1. Y2B3C (#25): r2SCAN principal component of the electric field gradient at the carbon site 0.84 ×10²¹ V/m², ηQ(C) 0.78